Computed values

[DFT-HSE06] monoclinic Lu2HfO5 (space group C2/c), at the lattice parameters of Lu2TiO5 (remark: without LO-TO splitting): ω_max(Γ) = 806 cm-1
[DFT-r2SCAN] trigonal SrCaPd2Ga2 (space group P-3m1) (remark: without LO-TO splitting): ω_max(Γ) = 200 cm-1
[SOGGA] trigonal Tl2ZrF6 (space group P-3m1), under 7.5 GPa (remark: without LO-TO splitting): ω_max(Γ) = 594 cm-1
[DFT-PBEsol] orthorhombic Ru2Cu2Zn3Cd (space group Fmmm), +2% isotropic strain within the (001) plane (remark: without LO-TO splitting): ω_max(Γ) = 282 cm-1
[DFT (LDA)] hexagonal tungsten monohydride (space group P63/mmc), (0001) in-plane biaxial strain of -4.5%, no out-of-plane cell relaxation (remark: without LO-TO splitting): ω_max(Γ) = 1241 cm-1
[PET-OMat-S (machine-learned potential)] tetragonal Ba4CaTe5 (space group I4/mmm), at the lattice parameters of Sr4CaTe5 (remark: without LO-TO splitting): ω_max(Γ) = 192 cm-1
[r2SCAN+rVV10] orthorhombic aluminium monotelluride (space group Fmm2) (remark: has imaginary modes; without LO-TO splitting): ω_max(Γ) = 438 cm-1
[DFT-PBEsol] orthorhombic Zn3TeS2 (space group I212121) (remark: without LO-TO splitting): ω_max(Γ) = 324 cm-1
[r2SCAN+rVV10] tetragonal AgIn3As2S2 (space group P-4m2) (remark: without LO-TO splitting): ω_max(Γ) = 292 cm-1
[DFT-r2SCAN] hexagonal InFeO3, under 12 GPa (remark: not the ground state; without LO-TO splitting): ω_max(Γ) = 705 cm-1
[DFT (LDA)] hexagonal CaHgO2 (space group P63/mmc) (remark: without LO-TO splitting): ω_max(Γ) = 750 cm-1
[DFT-r2SCAN] monoclinic Sr2CaRhO6 (space group P21/c) (remark: without LO-TO splitting): ω_max(Γ) = 707 cm-1
[PBEsol+U] MgRu2O6 (space group P42/mnm) (remark: without LO-TO splitting): ω_max(Γ) = 771 cm-1
[DFT-HSE06] CaH4O2Br2 (space group C2/m) (remark: without LO-TO splitting): ω_max(Γ) = 3684 cm-1
[r2SCAN+D3(BJ)] rhombohedral InGa3Te2Se2 (space group R3m), +1% isotropic strain within the (0001) plane (remark: without LO-TO splitting): ω_max(Γ) = 286 cm-1
[r2SCAN+D3(BJ)] α-oxygen (space group C2/m), under 3 GPa (remark: without LO-TO splitting): ω_max(Γ) = 1625 cm-1
[PET-MAD-S 1.6 (machine-learned potential)] rhombohedral In3Al2P3As2 (space group R3m), under 6 GPa (remark: without LO-TO splitting): ω_max(Γ) = 471 cm-1
[DFT-r2SCAN] fluorite-type cobalt disilicide (space group Fm-3m) (remark: without LO-TO splitting): ω_max(Γ) = 348 cm-1
[DFT-r2SCAN] KAl(CO3)(OH)2 (space group Cmcm) (remark: without LO-TO splitting): ω_max(Γ) = 3573 cm-1
[DFT-PBEsol] Cd2SnSiP4 (space group I-4), -1.2% biaxial strain in the (110) plane (remark: without LO-TO splitting): ω_max(Γ) = 467 cm-1
[DFT-r2SCAN] rhombohedral CaAl2TiO6 (space group R-3) (remark: without LO-TO splitting): ω_max(Γ) = 683 cm-1
[DFT-HSE06] cubic PtCu (space group Pm-3m) (remark: without LO-TO splitting): ω_max(Γ) = 212 cm-1
[MACE-MPA-0 (machine-learned potential)] tetragonal Sc2InAlN4 (space group P4mm) (remark: without LO-TO splitting): ω_max(Γ) = 698 cm-1
[SevenNet-0 (machine-learned potential)] tetragonal HfTiNbN3 (space group I4mm), under 3 GPa (remark: without LO-TO splitting): ω_max(Γ) = 637 cm-1
[r2SCAN+rVV10] orthorhombic C3H4AgN3 (space group Pna21) (remark: without LO-TO splitting): ω_max(Γ) = 3262 cm-1
[r2SCAN+U] monoclinic TiV2O6 (space group Cm) (remark: without LO-TO splitting): ω_max(Γ) = 841 cm-1
[DFT-PBEsol] MgTaAu2 (space group P4/mmm) (remark: without LO-TO splitting): ω_max(Γ) = 244 cm-1
[DFT-PBEsol] trigonal Si5C (space group P3m1), +1.6% isotropic strain within the (0001) plane (remark: without LO-TO splitting): ω_max(Γ) = 723 cm-1
[DFT (LDA)] trigonal Bi2STeCl2 (space group P3m1) (remark: without LO-TO splitting): ω_max(Γ) = 248 cm-1
[MACE-MPA-0 (machine-learned potential)] monoclinic ZrTaW2C4 (space group C2/m) (remark: without LO-TO splitting): ω_max(Γ) = 626 cm-1
[DFT-r2SCAN] AgBiW2O8 (space group C2/m) (remark: has imaginary modes; without LO-TO splitting): ω_max(Γ) = 914 cm-1
[PET-OMAD-S (machine-learned potential)] Pd2AuIn (space group P4/mmm) (remark: without LO-TO splitting): ω_max(Γ) = 185 cm-1